Bi2GeTe4(0001) with a Sb2S3(100) overlayer was studied in r²SCAN+rVV10, where its work of separation equals 0.23 J/m², its shortest distance across equals 3.58 Å and its interface dipole equals 0.06 eV.